Calculated properties

With r2SCAN, we obtain for the 119Sn Mössbauer spectrum of BaYbZn2Sn2 [P-3m1] a tin isomer shift referenced to SnO<sub>2</sub> or CaSnO<sub>3</sub> of 1.81 mm/s, a tin quadrupole splitting Δ of 0.41 mm/s, a principal EFG component V<sub>zz</sub> at the Sn site of -4.94 ×10²¹ V/m² and a η of the EFG at Sn of 0.00.